{"compound": "Cs2Co4Se3S", "space_group": "Amm2, #38", "method": "DFT (PBEsol)", "remark": "without LO-TO splitting", "top optical phonon [cm-1]": 350}
{"compound": "SnPbSeTe", "space_group": "Pmn21, #31", "method": "DFT-LDA", "remark": "without LO-TO splitting", "top optical phonon [cm-1]": 171}